Simulation summary

crystal  symmetry  theory  remark  result
TiBe  #63  DFT-r2SCAN  -  magnetic moment per formula unit 0.63 μB
Pu4SbP3  #221  DFT-PBEsol  another spin order may be lower  magnetic moment per formula unit 19.91 μB
Rh5AuAl4  #123  DFT-r2SCAN  -  total spin moment 0.00 μB per formula unit
Ta2Os5IrB  #129  DFT-PBE  -  magnetic moment 0.00 μB/formula unit
ZrWCoSi2  #22  r²SCAN+rVV10  another spin order may be lower  magnetic moment 2.16 μB per formula unit
Ca2Ge7O16  P-4b2  DFT-HSE06  -  magnetic moment 0.00 μB per formula unit
YCuS2  #19  DFT-r2SCAN  -  total spin moment 0.00 μB/formula unit
ScICl4  #12  r²SCAN+rVV10  -  net magnetic moment 0.00 μB per formula unit